{"compound": "BaCaMgP2", "space_group": "Cmc21", "system": "at T = 300 K", "method": "r²SCAN+rVV10", "phonon thermal conductivity in the a direction inside one 100 nm grain [W/(m K)]": 2.7, "κ_L along b in a single 100 nm grain [W/(m K)]": 1.2, "c-axis κ_ph within one 100 nm crystallite [W/(m K)]": 1.9}
{"compound": "BaBiO(BO3)", "space_group": "C2/m", "system": "at T = 300 K", "method": "r2SCAN", "phonon thermal conductivity in the a direction inside one 100 nm grain [W/(m K)]": 0.78, "κ_L along b in a single 100 nm grain [W/(m K)]": 2.8, "c-axis κ_ph within one 100 nm crystallite [W/(m K)]": 1.1}
{"compound": "Cu2CdSiSe4", "space_group": "I-42m", "system": "at T = 300 K", "method": "r2SCAN", "phonon thermal conductivity in the a direction inside one 100 nm grain [W/(m K)]": 1.7, "κ_L along b in a single 100 nm grain [W/(m K)]": 1.7, "c-axis κ_ph within one 100 nm crystallite [W/(m K)]": 1.3}
{"compound": "BiPtScO6", "space_group": "P42nm", "system": "at T = 300 K", "method": "r2SCAN", "phonon thermal conductivity in the a direction inside one 100 nm grain [W/(m K)]": 7.4, "κ_L along b in a single 100 nm grain [W/(m K)]": 7.4, "c-axis κ_ph within one 100 nm crystallite [W/(m K)]": 6.6}
{"compound": "LaI3", "space_group": "Cmcm", "system": "at 300 K", "method": "r²SCAN+rVV10", "phonon thermal conductivity in the a direction inside one 100 nm grain [W/(m K)]": 1.6, "κ_L along b in a single 100 nm grain [W/(m K)]": 0.32, "c-axis κ_ph within one 100 nm crystallite [W/(m K)]": 1.4}
{"compound": "Sc3O2F5", "space_group": "Pnma", "system": "at T = 600 K", "method": "r2SCAN", "phonon thermal conductivity in the a direction inside one 100 nm grain [W/(m K)]": 3.3, "κ_L along b in a single 100 nm grain [W/(m K)]": 2.0, "c-axis κ_ph within one 100 nm crystallite [W/(m K)]": 2.4}
{"compound": "Mg2MnAl3S8", "space_group": "R-3m", "system": "at T = 300 K", "method": "r2SCAN", "remark": "metallic, and in good metals electrons carry most of the heat; the lattice part leaves out scattering by electrons, so may be too high", "phonon thermal conductivity in the a direction inside one 100 nm grain [W/(m K)]": 4.1, "κ_L along b in a single 100 nm grain [W/(m K)]": 4.1, "c-axis κ_ph within one 100 nm crystallite [W/(m K)]": 3.7}
{"compound": "KYO2", "space_group": "R-3m", "system": "at T = 300 K", "method": "r2SCAN", "phonon thermal conductivity in the a direction inside one 100 nm grain [W/(m K)]": 8.2, "κ_L along b in a single 100 nm grain [W/(m K)]": 8.2, "c-axis κ_ph within one 100 nm crystallite [W/(m K)]": 3.1}
{"compound": "Ca5Ge2P6", "space_group": "Pbam", "system": "at 600 K", "method": "r2SCAN", "phonon thermal conductivity in the a direction inside one 100 nm grain [W/(m K)]": 1.4, "κ_L along b in a single 100 nm grain [W/(m K)]": 0.96, "c-axis κ_ph within one 100 nm crystallite [W/(m K)]": 2.4}
{"compound": "Eu2MgSi2O7", "space_group": "P-421m", "system": "at T = 600 K", "method": "r2SCAN", "phonon thermal conductivity in the a direction inside one 100 nm grain [W/(m K)]": 1.4, "κ_L along b in a single 100 nm grain [W/(m K)]": 1.4, "c-axis κ_ph within one 100 nm crystallite [W/(m K)]": 0.78}
{"compound": "ZnPdScO4", "space_group": "C2/c", "system": "at T = 600 K", "method": "r2SCAN", "phonon thermal conductivity in the a direction inside one 100 nm grain [W/(m K)]": 6.3, "κ_L along b in a single 100 nm grain [W/(m K)]": 5.0, "c-axis κ_ph within one 100 nm crystallite [W/(m K)]": 5.1}
{"compound": "double perovskite Sr2LuIrO6", "system": "at T = 300 K", "method": "r2SCAN", "phonon thermal conductivity in the a direction inside one 100 nm grain [W/(m K)]": 2.8, "κ_L along b in a single 100 nm grain [W/(m K)]": 2.8, "c-axis κ_ph within one 100 nm crystallite [W/(m K)]": 2.9}
{"compound": "Ba3HfV2O9", "space_group": "C2", "system": "at T = 300 K", "method": "r²SCAN+U", "phonon thermal conductivity in the a direction inside one 100 nm grain [W/(m K)]": 3.5, "κ_L along b in a single 100 nm grain [W/(m K)]": 3.4, "c-axis κ_ph within one 100 nm crystallite [W/(m K)]": 3.5}
{"compound": "Sr6P3N", "space_group": "R-3", "system": "at T = 300 K", "method": "r²SCAN+rVV10", "phonon thermal conductivity in the a direction inside one 100 nm grain [W/(m K)]": 1.6, "κ_L along b in a single 100 nm grain [W/(m K)]": 1.6, "c-axis κ_ph within one 100 nm crystallite [W/(m K)]": 1.7}
{"compound": "potassium chloroplatinite", "space_group": "P4/mmm", "system": "at T = 300 K", "method": "r²SCAN+rVV10", "phonon thermal conductivity in the a direction inside one 100 nm grain [W/(m K)]": 0.85, "κ_L along b in a single 100 nm grain [W/(m K)]": 0.85, "c-axis κ_ph within one 100 nm crystallite [W/(m K)]": 0.66}
{"compound": "SrFeTeO6", "space_group": "C2", "system": "at T = 600 K", "method": "r²SCAN+U", "phonon thermal conductivity in the a direction inside one 100 nm grain [W/(m K)]": 3.2, "κ_L along b in a single 100 nm grain [W/(m K)]": 3.0, "c-axis κ_ph within one 100 nm crystallite [W/(m K)]": 1.6}
{"compound": "ferrous oxide", "space_group": "C2/c", "system": "at T = 300 K", "method": "r²SCAN+U", "phonon thermal conductivity in the a direction inside one 100 nm grain [W/(m K)]": 6.8, "κ_L along b in a single 100 nm grain [W/(m K)]": 8.1, "c-axis κ_ph within one 100 nm crystallite [W/(m K)]": 5.6}
{"compound": "Ca5MnP4", "space_group": "Cm", "system": "at T = 300 K", "method": "r2SCAN", "phonon thermal conductivity in the a direction inside one 100 nm grain [W/(m K)]": 1.0, "κ_L along b in a single 100 nm grain [W/(m K)]": 1.5, "c-axis κ_ph within one 100 nm crystallite [W/(m K)]": 0.98}
{"compound": "CuAlGeSe4", "space_group": "I-4", "system": "at T = 600 K", "method": "r2SCAN", "phonon thermal conductivity in the a direction inside one 100 nm grain [W/(m K)]": 2.0, "κ_L along b in a single 100 nm grain [W/(m K)]": 2.0, "c-axis κ_ph within one 100 nm crystallite [W/(m K)]": 2.1}
{"compound": "Ba2VS3F2", "space_group": "Pnma", "system": "at T = 600 K", "method": "r2SCAN", "phonon thermal conductivity in the a direction inside one 100 nm grain [W/(m K)]": 1.2, "κ_L along b in a single 100 nm grain [W/(m K)]": 0.90, "c-axis κ_ph within one 100 nm crystallite [W/(m K)]": 0.84}
{"compound": "SrCa5S6", "space_group": "C2/m", "system": "at 300 K", "method": "r2SCAN", "phonon thermal conductivity in the a direction inside one 100 nm grain [W/(m K)]": 6.0, "κ_L along b in a single 100 nm grain [W/(m K)]": 5.4, "c-axis κ_ph within one 100 nm crystallite [W/(m K)]": 6.2}
{"compound": "Gd2OS2", "space_group": "P21/c", "system": "at T = 300 K", "method": "r2SCAN", "phonon thermal conductivity in the a direction inside one 100 nm grain [W/(m K)]": 2.1, "κ_L along b in a single 100 nm grain [W/(m K)]": 2.7, "c-axis κ_ph within one 100 nm crystallite [W/(m K)]": 2.4}
{"compound": "PbFCl-type CaHCl", "space_group": "P4/nmm", "system": "at 300 K", "method": "r2SCAN", "phonon thermal conductivity in the a direction inside one 100 nm grain [W/(m K)]": 5.3, "κ_L along b in a single 100 nm grain [W/(m K)]": 5.3, "c-axis κ_ph within one 100 nm crystallite [W/(m K)]": 3.1}
{"compound": "ordered Mg0.75Cd0.25O", "space_group": "Cmmm", "system": "at T = 600 K", "method": "r2SCAN", "phonon thermal conductivity in the a direction inside one 100 nm grain [W/(m K)]": 3.2, "κ_L along b in a single 100 nm grain [W/(m K)]": 3.0, "c-axis κ_ph within one 100 nm crystallite [W/(m K)]": 4.4}
{"compound": "CaMg3Si4O12", "space_group": "C2", "system": "at T = 600 K", "method": "r2SCAN", "phonon thermal conductivity in the a direction inside one 100 nm grain [W/(m K)]": 2.5, "κ_L along b in a single 100 nm grain [W/(m K)]": 2.1, "c-axis κ_ph within one 100 nm crystallite [W/(m K)]": 4.5}
{"compound": "SrZnOSe", "space_group": "P63mc", "system": "at T = 300 K", "method": "r2SCAN", "phonon thermal conductivity in the a direction inside one 100 nm grain [W/(m K)]": 4.3, "κ_L along b in a single 100 nm grain [W/(m K)]": 4.3, "c-axis κ_ph within one 100 nm crystallite [W/(m K)]": 2.3}
{"compound": "GaAlAsP", "space_group": "R3m", "system": "at 600 K", "method": "r2SCAN", "phonon thermal conductivity in the a direction inside one 100 nm grain [W/(m K)]": 11, "κ_L along b in a single 100 nm grain [W/(m K)]": 11, "c-axis κ_ph within one 100 nm crystallite [W/(m K)]": 9.1}
{"compound": "BaSi6ON8", "space_group": "Imm2", "system": "at T = 600 K", "method": "r2SCAN", "phonon thermal conductivity in the a direction inside one 100 nm grain [W/(m K)]": 5.7, "κ_L along b in a single 100 nm grain [W/(m K)]": 5.2, "c-axis κ_ph within one 100 nm crystallite [W/(m K)]": 7.6}
{"compound": "CaAgSb", "space_group": "Pnma", "system": "at 300 K", "method": "r2SCAN", "phonon thermal conductivity in the a direction inside one 100 nm grain [W/(m K)]": 0.53, "κ_L along b in a single 100 nm grain [W/(m K)]": 0.50, "c-axis κ_ph within one 100 nm crystallite [W/(m K)]": 0.52}
{"compound": "Mg3PdO2(BO3)2", "space_group": "C2/m", "system": "at T = 600 K", "method": "r2SCAN", "phonon thermal conductivity in the a direction inside one 100 nm grain [W/(m K)]": 3.8, "κ_L along b in a single 100 nm grain [W/(m K)]": 14, "c-axis κ_ph within one 100 nm crystallite [W/(m K)]": 7.9}
{"compound": "MgNiSnO4", "space_group": "Imma", "system": "at T = 600 K", "method": "r²SCAN+U", "phonon thermal conductivity in the a direction inside one 100 nm grain [W/(m K)]": 5.6, "κ_L along b in a single 100 nm grain [W/(m K)]": 7.8, "c-axis κ_ph within one 100 nm crystallite [W/(m K)]": 5.7}
{"compound": "Zn2MnS3", "space_group": "Cc", "system": "at T = 300 K", "method": "r2SCAN", "phonon thermal conductivity in the a direction inside one 100 nm grain [W/(m K)]": 7.8, "κ_L along b in a single 100 nm grain [W/(m K)]": 7.0, "c-axis κ_ph within one 100 nm crystallite [W/(m K)]": 7.9}